{"formula": "ZrSi", "sg": "Fm-3m", "xc": "PW91", "volume of the conventional unit cell (8 atoms) [Å³]": 158.1, "volume per atom [Å³]": 19.76}
{"formula": "TiVF6", "sg": "Fm-3m, no. 225", "xc": "DFT (r2SCAN)", "volume of the conventional unit cell [Å³]": 472.0, "number of formula units Z": 4}
{"formula": "Cu2ZnGeS2Se2", "sg": "Fmm2", "xc": "r²SCAN0", "volume of the conventional unit cell (Z = 4) [Å³]": 642.0}
{"formula": "ThNiCu", "sg": "P6_3/mmc, no. 194", "xc": "DFT (r2SCAN)", "volume of the conventional unit cell [Å³]": 223.8, "number of formula units Z": 4}
{"formula": "Ge2ZrTiO6", "sg": "I4mm, no. 107", "xc": "rSCAN", "volume of the conventional unit cell [Å³]": 266.9, "number of formula units Z": 2}
{"formula": "Mg4Ni3Cu", "sg": "P4/mmm, no. 123", "xc": "DFT (r2SCAN)", "volume of the conventional unit cell [Å³]": 112.8, "number of atoms in the cell": 8}
{"formula": "KMgSb", "sg": "P63/mmc", "xc": "PET-OMat-S (machine-learned potential)", "volume of the conventional unit cell (6 atoms) [Å³]": 214.9}
{"formula": "titanium nitride (TiN)", "sg": "P-6m2, no. 187", "xc": "DFT (r2SCAN)", "volume of the conventional unit cell (2 atoms) [Å³]": 19.65}